We ran DFT (r2SCAN) on KSr2Ni2Ir4Si4As2 (space group I4/mmm) and found that its conventional cell volume is 565.2 Å³, its number of atoms in the cell is 30 and its volume per atom is 18.84 Å³.
We ran DFT (r2SCAN) on trigonal Pd₃H₂ (space group P3̄m1, trigonal) and found that its conventional cell volume is 49.75 Å³ and its number of atoms in the cell is 5.
When orthorhombic SrNi₃B (space group Imma, orthorhombic) is calculated with DFT (PBEsol), the conventional cell volume (20 atoms) is 287.5 Å³.
When PdAgO2 (space group P63/mmc) is calculated with DFT (PBEsol), the conventional cell volume is 105.4 Å³, the number of formula units Z is 2 and the volume per atom is 13.18 Å³.
When rhombohedral B₂NP (space group R3m, rhombohedral) is calculated with WC, the volume of the unit cell (hexagonal axes, Z = 3) is 106.2 Å³.
We ran r2SCAN+rVV10 on MgHg4Te5 (space group I-4) and found that its cell volume V is 689.4 Å³ and its number of formula units Z is 2.
When orthorhombic Na₄BeO₃ (space group Imm2, orthorhombic) is calculated with hybrid DFT (HSE06), the unit-cell volume (16 atoms) is 196.8 Å³.
When cubic ScAg₂Al (space group Fm3̄m, cubic) is calculated with DFT (r2SCAN), the unit cell volume is 282.2 Å³ and the number of atoms in the cell is 16.
When SnZn5S3TeSe2 (space group Cm) is calculated with DFT (PBEsol), the cell volume is 538.0 Å³ and the number of formula units Z is 2.
When wurtzite GaN (space group P6₃mc, hexagonal) is calculated with DFT (PBE), the volume of the conventional unit cell (4 atoms) is 48.60 Å³.
When tetragonal LiBF₄ (space group I4̄2m, tetragonal) is calculated with r2SCAN+rVV10, the unit cell volume is 118.6 Å³ and the number of formula units Z is 2.
When Na3Pd (space group I4/mmm) is calculated with vdW-DF-C09, the volume of the unit cell is 180.3 Å³ and the number of atoms in the cell is 8.
We ran AM05 on BaPdInSn (space group R3m) and found that its cell volume V (hexagonal axes) is 343.0 Å³ and its number of atoms in the cell is 12.
When V3Rh7 (space group C2/m) is calculated with DFT (r2SCAN), the cell volume is 269.6 Å³ and the number of formula units Z is 2.
We ran SevenNet-l3i5 (machine-learned potential) on B2 RhTi and found that its unit cell volume (2 atoms) is 30.19 Å³.
We ran DFT (PBE) on rhombohedral BC₂N (space group R3m, rhombohedral) and found that its cell volume V (hexagonal axes, Z = 3) is 70.56 Å³.
We ran DFT (PBE) on orthorhombic Zn₃PbSn₂As₂P₄ (space group I2₁2₁2₁, orthorhombic) and found that its unit-cell volume (Z = 4) is 1183 Å³.
We ran DFT (r2SCAN) on hexagonal WO₃ (space group P6, hexagonal) and found that its cell volume is 343.2 Å³ and its number of atoms in the cell is 24.
When Hf2AlC MAX phase (space group P63/mmc) is calculated with DFT (PBEsol), the volume of the conventional unit cell (Z = 2) is 130.2 Å³.
When orthorhombic Hf₃Ti (space group Pmm2, orthorhombic) is calculated with DFT (r2SCAN), the cell volume is 84.64 Å³ and the number of formula units Z is 1.
We ran MS1 on NiAs-type AlAs (space group P6₃/mmc, hexagonal) and found that its unit-cell volume is 72.52 Å³ and its number of formula units Z is 2.
When CoSbS (space group Pca21) is calculated with r2SCAN+rVV10, the cell volume V (12 atoms) is 197.0 Å³.
We ran hybrid DFT (HSE06) on tetragonal TiMnRu₂ (space group P4/mmm, tetragonal) and found that its conventional cell volume is 55.88 Å³ and its number of formula units Z is 1.
We ran DFT (PBE) on antifluorite Rb₂Se and found that its unit cell volume (Z = 4) is 533.3 Å³.
When monoclinic ordered PdSe₀.₅S₁.₅ (space group Cc, monoclinic) is calculated with r2SCAN+rVV10, the unit cell volume (24 atoms) is 490.3 Å³.
We ran DFT (r2SCAN) on orthorhombic TiMo (space group Imma, orthorhombic) and found that its volume of the conventional unit cell is 127.8 Å³ and its number of atoms in the cell is 8.
We ran PET-OMat-S (machine-learned potential) on α-Sn (space group Fd3̄m, cubic) and found that its unit-cell volume (8 atoms) is 294.6 Å³ and its volume per atom is 36.83 Å³.
When InSbSeTe2 (space group C2/m) is calculated with HSE06+D3(BJ), the conventional cell volume is 565.3 Å³ and the number of atoms in the cell is 20.
When orthorhombic ordered Sn₀.₅Si₀.₅O₂ (space group C222₁, orthorhombic) is calculated with DFT (PBEsol), the volume of the conventional unit cell is 387.5 Å³, the number of atoms in the cell is 24 and the volume per atom is 16.15 Å³.
We ran r2SCAN+D3(BJ) on 1T-PdSe2 (space group P-3m1) and found that its unit-cell volume is 59.20 Å³ and its number of formula units Z is 1.
We ran DFT (r2SCAN) on monoclinic CaTi₂Te₅ (space group C2/m, monoclinic) and found that its conventional cell volume is 4715 Å³ and its number of atoms in the cell is 160.
We ran DFT (r2SCAN) on tetragonal TiZn (space group P4/mmm, tetragonal) and found that its conventional cell volume is 30.40 Å³ and its number of atoms in the cell is 2.